When Pt10GaPb (Pmmm) is calculated with GGA-PBEsol, the conventional cell volume (12 atoms) is 186.4 Å³ and the volume per atom is 15.54 Å³.
When CaAl2C2 (P-3m1) is calculated with DFT-LDA, the cell volume is 62.65 Å³, the number of atoms in the cell is 5 and the volume per atom is 12.53 Å³.
When tetragonal La1 S1 Sb1 (I4/mmm, no. 139) is calculated with GGA-PBEsol, the conventional cell volume (Z = 4) is 306.1 Å³.
We ran HSE06 hybrid DFT on monoclinic Au3 Pt1 (C2/m, no. 12) and found that its volume of the conventional unit cell is 134.8 Å³ and its number of atoms in the cell is 8.
When hexagonal K1 Nb1 O2 (P63/mmc, no. 194) is calculated with r2SCAN+rVV10, the unit cell volume is 100.0 Å³ and the number of atoms in the cell is 8.
We ran GGA-PBE on hexagonal Fe3 Mn3 P1 Si2 (P-62m, no. 189) and found that its unit cell volume is 106.1 Å³ and its number of formula units Z is 1.
We ran GFN1-xTB (tight binding) on hexagonal Al3 As2 P1 (P63mc, no. 186) and found that its unit-cell volume (Z = 2) is 258.0 Å³.
When orthorhombic CuGeO3 (copper germanate) (Pbam, no. 55) is calculated with r2SCAN+U, the cell volume V is 480.4 Å³ and the number of atoms in the cell is 40.